First-principles data

Crystal	Symmetry	System	Theory	Remark	Result
a-Al<sub>0.6</sub>Si<sub>0.4</sub>O<sub>1.7</sub>/Ge gate stack	-	-	r2SCAN	a learned potential made the glass; this method failed its lab check	mass density of the insulator 2.423 g/cc; optical dielectric constant of the insulator 2.313
alpha-quartz SiO<sub>2</sub>	P3<sub>2</sub>21	complex formed by O-site F and O-site F (F<sub>O</sub>–F<sub>O</sub>)	r2SCAN	-	metastable (1+/2+) double donor level above the valence band 3.84 eV; metastable (0/1+) donor level above the valence band 1.19 eV; metastable (1-/0) acceptor level above the valence band 6.75 eV; metastable (2-/1-) double acceptor level above the valence band 5.69 eV
Rb<sub>2</sub>In<sub>2</sub>Te<sub>6</sub>O<sub>16</sub>	P-1	on the r2SCAN structure	QSGW with the vertex	-	calculated minimum direct band gap 5.87 eV
WAs<sub>2</sub>	P6<sub>4</sub>22	-	LDA	-	mean atomic volume 15.8 A^3/atom
SrO<sub>2</sub>	Pnma	O-site F (F<sub>O</sub>), site 4c at 0.37 0.25 0.57	r2SCAN with HSE06 band edges	further charges may be stable	ZPL (e⁻ capture at q = 0) 2.63 eV; reorganization energy for electron capture by the q = 0 defect 1.37 eV; average vibrational quantum for electron capture by a centre of charge 0 93 meV; lower-bound estimate of the Huang–Rhys parameter S for electron trapping in charge state 0 14.8; classical electron capture barrier for charge state 0 0.29 eV; emission maximum assuming radiative electron capture by a center of charge 0 1.26 eV
SnAg<sub>2</sub>CeBr<sub>8</sub>	P2/m	-	HSE06	-	magnitude of the largest Ce magnetic moment within atomic spheres 0.99 Bohr magnetons; magnitude of the largest Sn magnetic moment within atomic spheres 0.12 Bohr magnetons
Co2VSe4	Cm	-	r2SCAN	metallic, and in good metals electrons carry most of the heat	bulk/shear modulus ratio 2.07; longitudinal speed of sound 4.52 km s⁻¹; shear sound velocity 2.45 km s⁻¹; average acoustic velocity 2.73 km s⁻¹; Debye temperature T<sub>D</sub> 315 K; amorphous limit of the lattice thermal conductivity 0.79 W/(m K)
MnCaGe<sub>3</sub>	P6<sub>3</sub>/mmc	-	r2SCAN	-	color coordinate L* 79; a* (CIELAB colour) -2; CIELAB b* 2; C* (CIELAB color) 3